First-principles data

At the DFT (r2SCAN) level, Y<sub>2</sub>BiIrO<sub>8</sub> (yttrium bismuth iridium oxide) [Cmmm] shows a V<sub>zz</sub>(Y) of 3.56 ×10²¹ V/m², a η<sub>Q</sub>(Y) of 0.34, a V<sub>zz</sub>(Bi) of 43.2 ×10²¹ V/m², a η<sub>Q</sub>(Bi) of 0.29, an absolute value of the nuclear quadrupole coupling constant of bismuth of 441 MHz and a Bi NQR frequency ν<sub>NQR</sub> (highest line) of 73.0 MHz. According to DFT (r2SCAN), Ti<sub>6</sub>Ga<sub>2</sub>C (titanium gallium carbide) [Fm-3m] has a shortest Ti–C bond length of 2.08 angstrom and a shortest Ti–Ga bond length of 2.89 angstrom. According to DFT (r2SCAN), Cu<sub>2</sub>TiSe<sub>3</sub> (copper titanium selenide) [C2/m] has an rms vibrational amplitude of Cu in the a direction at 298 K of 0.116 angstrom, a u<sub>rms</sub>(Cu) along b at 298 K of 0.119 angstrom, a u<sub>rms</sub>,∥c(Cu, 298 K) of 0.111 angstrom, an rms vibrational amplitude of Ti in the a direction at 298 K of 0.088 angstrom, a u<sub>rms</sub>(Ti) along b at 298 K of 0.094 angstrom and a u<sub>rms</sub>,∥c(Ti, 298 K) of 0.091 angstrom. According to DFT (r2SCAN), F<sub>4</sub>NpO<sub>2</sub>Rb<sub>2</sub> [C2/m] has an electron DOS mass m<sub>de</sub> of 17 m_0, an effective density of states for electrons at T = 300 K of 1.7e+21 cm^-3, an E(next same-spin CB) − E(lowest CB) of 0.08 eV, a ΔE from CBM to opposite-spin CBM of 0.22 eV, a hole density-of-states effective mass of 26 m_0 and a valence-band effective DOS at 300 K of 3.4e+21 cm^-3. At the r2SCAN + SOC level, Rb2PbGeI6 [Fm-3m] shows a r²SCAN bandgap including SOC of 0.19 eV. At the DFT (r2SCAN) level, cubic spinel Ga<sub>2</sub>O<sub>4</sub>Zn shows a mass-specific heat capacity at 300 K of 0.495 kJ/(kg K). At the DFT (r2SCAN) level, intermetallic Sr<sub>3</sub>Rh<sub>4</sub>Ga<sub>4</sub> [I-43m] shows an occupation n_4d per Rh atom of 8.5, an occupied Rh 4d band center relative to the Fermi level of -2.36 eV, an occupation n_4s per Ga atom of 1.4, an occupied Ga 4s band center relative to the Fermi level of -6.46 eV, an occupation n_4p per Ga atom of 2.3 and an occupied Ga 4p band center relative to the Fermi level of -2.36 eV. According to DFT (r2SCAN), Sc<sub>10</sub>Sn<sub>3</sub>Sb<sub>3</sub> (scandium tin antimonide) [P-62m] has a magnetic moment of 0.0 Bohr magnetons per atom. At the DFT (r2SCAN) level, CuAl3As2Se2 [P-4m2] shows a mass per unit volume of 4.22 g/cc, an energy relative to competing phases of 10 meV atom⁻¹ and a cohesive energy of the solid of 3.86 eV atom⁻¹. At the HSE06 + SOC level, GeS [P4/nmm] shows a thermopower of the undoped material at 600 K assuming DOS-proportional scattering of 499 μV K⁻¹ and a thermopower of the undoped material at 900 K assuming DOS-proportional scattering of 376 μV K⁻¹. At the HSE06 + SOC level, n-type carriers in BF<sub>3</sub>S<sub>2</sub> [C2/c] shows a S at carrier concentration 1e+18 cm⁻³ and T = 900 K of -797 μV K⁻¹, a S at carrier concentration 1e+19 cm⁻³ and T = 900 K of -599 μV K⁻¹, a S at carrier concentration 1e+20 cm⁻³ and T = 900 K of -401 μV K⁻¹ and a S at carrier concentration 1e+21 cm⁻³ and T = 900 K of -203 μV K⁻¹. At the r2SCAN+rVV10 level, K<sub>2</sub>Mo<sub>3</sub>As<sub>3</sub> (potassium molybdenum arsenide) [P-6m2] shows a hyperbolic bandwidth of 0.00 eV and an interband ε<sub>2</sub> averaged over 800–2500 nm of 4.8. According to DFT (r2SCAN), Ag<sub>3</sub>Cl<sub>2</sub>F<sub>6</sub>Ir [C2/m] has a Drude plasma frequency of 0.25 eV, an rms Fermi velocity ⟨v_F²⟩^(1/2) of 1.05 ×10⁵ m/s, a lowest free-carrier plasma energy of 0.17 eV, a largest principal value of ω<sub>p</sub> of 0.33 eV and a product of bulk resistivity and mean free path (ρ<sub>0λ</sub>) along the optimal axis of 701 ×10⁻¹⁶ Ω m². At the DFT (r2SCAN) level, K2Cu2MgSe4 [C2/m] shows an average QTAIM charge of K of 0.80 e, an average QTAIM charge of Cu of 0.46 e, an average QTAIM charge of Mg of 1.68 e and an average QTAIM charge of Se of -1.05 e. According to DFT (r2SCAN), NaLi2CuS2 [Ibam] has an energy above hull (E<sub>hull</sub>) of 44 meV atom⁻¹, a cohesive energy of the solid of 3.46 eV atom⁻¹ and a mass per unit volume of 2.54 g/cc. At the r2SCAN+rVV10 level, PuAuBi2 [P4/nmm] shows a worst-axis ρ<sub>0λ</sub> of 64.6 ×10⁻¹⁶ Ω m².